Simulation summary

Within HSE, Ca4Li2Si4O13 (P-1) is found to have a computed band gap of 6.28 eV. Os2Sr6ON6 (R-3) was studied in HSE, where its computed band gap equals 0.45 eV.